Computed values

* Ca2HfZrP4 (space group P2/m, no. 10): HSE06 unit cell volume (8 atoms) 168.3 Å³
* Pb2NbZrO6 (space group P4/mmm, no. 123): PET-MAD-S 1.6 (machine-learned potential) volume of the unit cell 138.1 Å³, number of formula units Z 1, volume per atom 13.81 Å³
* Ba3Ti2SnO9 (space group P-3m1, no. 164): PET-OMAD-S (machine-learned potential) unit-cell volume (15 atoms) 195.7 Å³
* ScIr4In4 (space group R-3m, no. 166): r²SCAN conventional cell volume (hexagonal axes, 54 atoms) 980.6 Å³